First-principles data

Calculations on RbScGeCl6 (P312) with r²SCAN yield a cell volume (9 atoms) of 282.5 Å³ and a volume per atom of 31.39 Å³.
Calculations on trigonal PuLi2Cs3Cl9 (P-3m1, trigonal) with r2SCAN+U yield a volume of the conventional unit cell (15 atoms) of 448.5 Å³.
Calculations on tetragonal Ru2Gd5P5 (I4/mmm, tetragonal) with r²SCAN yield a volume of the unit cell (Z = 2) of 516.5 Å³ and a volume per atom of 21.52 Å³.
With PBE+D3(BJ), we obtain for α-Ga4GeO8 a volume of the unit cell of 289.0 Å³ and a number of formula units Z of 2.
With PBE+D3(BJ), we obtain for orthorhombic MoWVTiS8 (Pmm2, orthorhombic) a unit cell volume (12 atoms) of 207.4 Å³.
With GGA-PBE, we obtain for TiRh3 (Pm-3m) a cell volume (4 atoms) of 57.00 Å³.
With r2SCAN+rVV10, we obtain for orthorhombic Al3Co2Y3H (Amm2, orthorhombic) a volume of the conventional unit cell (Z = 2) of 328.0 Å³ and a volume per atom of 18.22 Å³.
Calculations on Y2CoReCSi2 (Cm) with PET-OMat-S (machine-learned potential) yield a unit cell volume of 230.3 Å³, a number of formula units Z of 2 and a volume per atom of 16.45 Å³.
With r²SCAN, we obtain for monoclinic In2PAs (Pm, monoclinic) a unit cell volume of 324.7 Å³, a number of formula units Z of 3 and a volume per atom of 27.06 Å³.
With LDA, we obtain for orthorhombic AlTaB (Cmcm, orthorhombic) a unit cell volume of 145.1 Å³ and a number of formula units Z of 4.
Calculations on BaLa2F8 (C2/m) with r²SCAN yield a unit cell volume (Z = 2) of 359.0 Å³ and a volume per atom of 16.32 Å³.
With r2SCAN+rVV10, we obtain for triclinic Cu2PF (P-1, triclinic) a unit cell volume (80 atoms) of 1034 Å³.
Calculations on trigonal ZnMg4CaP4 (P3m1, trigonal) with r2SCAN+rVV10 yield a unit cell volume of 195.8 Å³ and a number of formula units Z of 1.
Calculations on SrCu2GeSi (I4mm) with GGA-PBEsol yield a unit-cell volume (Z = 2) of 173.7 Å³.
Calculations on orthorhombic Be3HgS2Se2 (Pmm2, orthorhombic) with r²SCAN yield a cell volume of 146.8 Å³ and a number of atoms in the cell of 8.
Calculations on Sr2MgIn3 (Fmmm) with r2SCAN+rVV10 yield a cell volume V (48 atoms) of 1425 Å³.
With r²SCAN, we obtain for trigonal In2Sc4CN (P-3m1, trigonal) a cell volume (8 atoms) of 142.5 Å³.
Calculations on hexagonal SnCu3 (P6_3/mmc, hexagonal) with CHGNet 0.3.0 (machine-learned potential) yield a unit cell volume of 116.4 Å³ and a number of atoms in the cell of 8.
With MACE-MPA-0 (machine-learned potential), we obtain for tetragonal beryllium selenide (P4_2/mnm, tetragonal) a volume of the unit cell of 149.4 Å³ and a number of atoms in the cell of 8.
Calculations on hexagonal InCa3O2 (P6_3/mmc, hexagonal) with r²SCAN yield a unit cell volume (12 atoms) of 223.8 Å³.
With HSE, we obtain for hexagonal In2Ag (P6_3/mmc, hexagonal) a cell volume (Z = 2) of 136.0 Å³.
With HSE, we obtain for CsB6As5 (C2/m) a cell volume of 1026 Å³ and a number of atoms in the cell of 48.
With EAM (force field), we obtain for CuPt3Al8 (Pm-3m) a unit cell volume of 200.9 Å³ and a number of atoms in the cell of 12.
With r²SCAN, we obtain for tetragonal Ru2MnV (P4/mmm, tetragonal) a cell volume V of 53.53 Å³, a number of atoms in the cell of 4 and a volume per atom of 13.38 Å³.